Simulation summary

DFT (r2SCAN) gives Y4Ag4Se3STe4 [Cm] a unit cell volume (32 atoms) of 861.7 Å³. DFT (PBEsol) predicts that NaMnO2 [P2/c] has a unit cell volume of 85.04 Å³ and a number of formula units Z of 2. DFT (PBEsol) predicts that PrPt2 [Fd-3m] has a unit cell volume of 460.1 Å³ and a number of atoms in the cell of 24. MS0 gives BaCaMg6La4 [I4/mmm] a unit cell volume of 784.6 Å³ and a number of atoms in the cell of 24. rev-vdW-DF2 predicts that ZrNbSn2S8 [Pm] has a unit cell volume of 270.9 Å³ and a number of formula units Z of 1. DFT (r2SCAN) predicts that Ba2PaSbO6 [R3] has a unit cell volume (hexagonal axes, 30 atoms) of 513.0 Å³. hybrid DFT (HSE06) predicts that NiAlPb [F-43m] has a unit cell volume of 218.9 Å³, a number of atoms in the cell of 12 and a volume per atom of 18.24 Å³. HSE06+D3(BJ) predicts that C4H10O [P1] has a unit cell volume of 232.6 Å³ and a number of atoms in the cell of 30. DFT (PBEsol) predicts that Ag2SiTe3 [Imm2] has a unit cell volume (Z = 2) of 353.5 Å³. DFT (PBE) gives Ba2TiNbO6 [P4/mmm] a unit cell volume (Z = 1) of 135.9 Å³. PET-OMat-S (machine-learned potential) gives Ag5AuIn2 [C222] a unit cell volume of 304.2 Å³ and a number of atoms in the cell of 16. r2SCAN+U predicts that LiV2F6 [P321] has a unit cell volume of 294.8 Å³ and a number of formula units Z of 3. DFT (PBE) gives Rh2VSb [I4/mmm] a unit cell volume of 123.8 Å³ and a number of atoms in the cell of 8. r2SCAN+D3(BJ) predicts that ZrMoN2 [Pmmn] has a unit cell volume of 87.09 Å³, a number of atoms in the cell of 8 and a volume per atom of 10.89 Å³. PET-OMAD-S+D3(BJ) (machine-learned potential) gives KBiSSe [R3m] a unit cell volume (hexagonal axes) of 321.4 Å³, a number of atoms in the cell of 12 and a volume per atom of 26.79 Å³. PET-OMat-S+D3(BJ) (machine-learned potential) predicts that C7H5NO5 [P-1] has a unit cell volume (36 atoms) of 353.3 Å³ and a volume per atom of 9.815 Å³. SevenNet-0 (machine-learned potential) predicts that Mg2SSe [P-4m2] has a unit cell volume of 100.1 Å³, a number of atoms in the cell of 4 and a volume per atom of 25.02 Å³. r2SCAN+rVV10 predicts that ZnBe3Te4 [P3m1] has a unit cell volume (8 atoms) of 190.6 Å³. DFT (r2SCAN) gives ZrIr2 [Cmmm] a unit cell volume of 194.4 Å³, a number of formula units Z of 4 and a volume per atom of 16.20 Å³. PET-OMat-S (machine-learned potential) predicts that AgMnAs [P4/nmm] has a unit cell volume (Z = 2) of 104.9 Å³ and a volume per atom of 17.48 Å³. DFT (r2SCAN) gives LaCuCdAs2 [P3m1] a unit cell volume of 116.3 Å³ and a number of atoms in the cell of 5. r2SCAN+rVV10 gives Pd2ZrGa [Fm-3m] a unit cell volume (16 atoms) of 260.6 Å³ and a volume per atom of 16.29 Å³. DFT (r2SCAN) gives hcp Ag [P63/mmc] a unit cell volume (2 atoms) of 34.74 Å³. r2SCAN+rVV10 predicts that Cs2Np2S5 [Cmce] has a unit cell volume (36 atoms) of 984.6 Å³. optB86b-vdW predicts that O1-NiO2 [P-3m1] (remark: doubtful: it relaxed to a cell whose proportions differ from the given one's by over 8%) has a unit cell volume of 29.41 Å³ and a number of formula units Z of 1. DFT (r2SCAN) gives wurtzite BeSe a unit cell volume of 69.27 Å³ and a number of formula units Z of 2. DFT (PBEsol) gives ScCu2GaO4 [P-31m] a unit cell volume (24 atoms) of 281.2 Å³. GFN1-xTB (tight binding) predicts that CoPtNi2Si4 [P21/m] (remark: doubtful: it relaxed to a cell whose proportions differ from the given one's by over 8%) has a unit cell volume (16 atoms) of 223.5 Å³. optB88-vdW predicts that Sc3Ni2Zn [P4/mmm] has a unit cell volume of 99.38 Å³ and a number of formula units Z of 1. PBE+D3(BJ) gives Sn2Re2S7Se [P3m1] a unit cell volume of 239.0 Å³ and a number of formula units Z of 1. DFT (PBE) gives In2GaSb2As [Cm] a unit cell volume (Z = 2) of 382.7 Å³. DFT (r2SCAN) gives NaSbS2 [Pm] a unit cell volume (Z = 1) of 97.04 Å³.